{"formula": "orthorhombic AuSnZnZr", "sg": "Pmmm", "xc": "PET-OMat-S (machine-learned potential)", "lowest Γ-point phonon frequency excluding acoustic modes (imaginary reported as negative) [cm-1]": 36.48}
{"formula": "amorphous Ge67Zr22Ta11 oxide", "xc": "r2SCAN", "remark": "a learned potential made the glass", "static relative permittivity ε_r": 9.935}
{"formula": "CuBr2·4H2O", "sg": "P21/c", "xc": "r2SCAN+rVV10", "elastic stiffness C46 [GPa]": -3.1}
{"formula": "orthorhombic PSeZr", "sg": "Immm", "xc": "r2SCAN", "free-carrier plasma frequency [eV]": 1.37, "square root of the mean-square Fermi velocity [×10⁵ m/s]": 3.50, "ρ_0 × λ [×10⁻¹⁶ Ω m²]": 106, "ω_p,min [eV]": 0.64, "maximum plasma energy ħω_p [eV]": 2.07, "ρ_0λ along the best axis [×10⁻¹⁶ Ω m²]": 51.4}
{"formula": "beta-Zn2P2O7", "sg": "C2/m", "xc": "HSE06", "net magnetization [Bohr magnetons per atom]": 0.00}
{"formula": "CsIn3Cl8", "sg": "P-3m1", "xc": "r2SCAN+rVV10 shifted to the HSE06 gap", "real part of the refractive index at 589 nm with the electric field perpendicular to c": 1.68, "real part of the refractive index for E ∥ c at 589 nm": 1.75}
{"formula": "trigonal ordered Cs1.5Rb0.5OsO4", "sg": "P-3m1", "xc": "r2SCAN", "separation of the two highest valence bands in the VBM spin channel [eV]": 0.00}
{"formula": "trigonal LaMnNbO6", "sg": "P312", "xc": "HSE06", "lowest Γ-point phonon frequency excluding acoustic modes (imaginary reported as negative) [cm-1]": 85.41}